Task: estimate the r2SCAN result for CsLiLa2O4 (Cmcm).
Answer: electron density-of-states effective mass 0.93 mₑ, CB effective density of states at 300 K 2.2e+19 per cm³, energy difference between the first and second conduction bands 0.13 eV, hole effective mass 5.1 mₑ, valence band DOS mass 8.5 mₑ and effective density of states for holes at T = 300 K 6.2e+20 per cm³

Q: What does r2SCAN+rVV10 give for Hg$_3$SbO$_2$F$_6$ (R$\bar{3}$m)?
A: The net transport spin polarization along the majority-spin direction is 0.00 %, the √⟨v_F²⟩ is 7.38 10⁵ m/s, the lowest plasma frequency ω$_p$ along any direction is 1.57 eV, the resistivity scaling figure of merit ρ$_0$ × λ is 41.6 10⁻¹⁶ Ω m², the ρ$_{0λ}$ along the optimal transport axis is 30.5 10⁻¹⁶ Ω m² and the resistivity times electron mean free path along the axis where the product is largest is 150.4 10⁻¹⁶ Ω m².